{"formula": "trigonal AuGaS2", "sg": "P-3m1", "xc": "PET-OMat-S (machine-learned potential)", "cell volume V [Å³]": 73.42, "number of formula units Z": 1}
{"formula": "tetragonal CO2", "sg": "I-42d", "xc": "DFT-PBEsol", "cell volume V [Å³]": 91.44, "number of formula units Z": 4}
{"formula": "Ba3VSe5", "sg": "I4/mcm", "xc": "r²SCAN+rVV10", "cell volume V [Å³]": 1081, "number of formula units Z": 4}
{"formula": "B1 YbAs", "xc": "B3LYP", "cell volume V [Å³]": 211.8, "number of formula units Z": 4, "volume per atom [Å³]": 26.47}